Calculated properties

r2SCAN gives Cu5In intermetallic (No. 189) a unit cell volume (6 atoms) of 78.14 Å³.
r2SCAN gives the calcium vanadium oxide CaV2O6 (No. 12) a cell volume V of 254.9 Å³ and a number of atoms in the cell of 18.
r2SCAN+rVV10 predicts that BaYAgTe2Se (C2/m) has a cell volume V (Z = 4) of 731.8 Å³.
HSE06 predicts that the zinc beryllium selenide Zn3BeSe4 (No. 215) has a volume of the conventional unit cell (Z = 1) of 172.0 Å³.
r2SCAN+rVV10 predicts that the lutetium silver sulfide LuAgS2 (No. 109) has a unit cell volume (Z = 4) of 330.7 Å³.
vdW-DF-cx gives the lanthanum palladium arsenide LaPd2As2 (No. 69) a cell volume (20 atoms) of 384.4 Å³.
HSE06 gives ZnAsP (No. 24) a unit cell volume of 241.8 Å³ and a number of atoms in the cell of 12.
r2SCAN gives the cadmium zinc sulfide CdZn6S7 (No. 160) a cell volume V (hexagonal axes, Z = 3) of 853.8 Å³ and a volume per atom of 20.33 Å³.
r2SCAN gives the zinc tin arsenide ZnSnAs2 (No. 115) a cell volume (4 atoms) of 101.0 Å³.
r2SCAN+rVV10 predicts that the lanthanum zinc oxide La4Zn2O (No. 139) has a unit cell volume (Z = 2) of 372.0 Å³.
r2SCAN+rVV10 gives CsSnBi (Imm2) a volume of the conventional unit cell (12 atoms) of 501.4 Å³.
PBEsol predicts that Al7N3P3As (No. 44) has a cell volume (Z = 2) of 438.3 Å³.
PBEsol gives LaBi intermetallic (No. 225) a cell volume V (8 atoms) of 281.9 Å³.
r2SCAN gives CaTi2Ga4 intermetallic (No. 139) a volume of the unit cell of 248.2 Å³ and a number of atoms in the cell of 14.
r2SCAN predicts that Th2Au2In intermetallic (No. 127) has a conventional cell volume (10 atoms) of 257.0 Å³.
r2SCAN gives the lithium copper cobalt oxide Li2CuCo2O6 (No. 12) a volume of the conventional unit cell of 196.0 Å³ and a number of atoms in the cell of 22.
PBE predicts that the yttrium iron silicide Y3Fe2Si3 (No. 63) has a volume of the unit cell (Z = 4) of 585.6 Å³.
LDA gives the barium lead selenide BaPbSe2 (No. 123) a volume of the unit cell of 124.1 Å³ and a number of formula units Z of 1.
revPBE+D3(BJ) gives Tl (P63/mmc) a conventional cell volume (2 atoms) of 59.11 Å³ and a volume per atom of 29.56 Å³.
PBEsol predicts that RbSmTe2 (R-3m) has a unit cell volume (hexagonal axes, Z = 3) of 455.9 Å³.
r2SCAN+rVV10 gives the radium barium telluride RaBaTe4 (No. 97) a unit-cell volume of 480.0 Å³ and a number of atoms in the cell of 12.
PBE gives alpha-CsHF2 a unit-cell volume of 311.2 Å³ and a number of formula units Z of 4.
OFR2 predicts that NiTeSe (No. 156) has a volume of the unit cell of 59.38 Å³ and a number of atoms in the cell of 3.
PET-MAD-S 1.6 (machine-learned potential) predicts that Sc3YAlN5 (I4mm) has a conventional cell volume of 231.5 Å³, a number of atoms in the cell of 20 and a volume per atom of 11.58 Å³.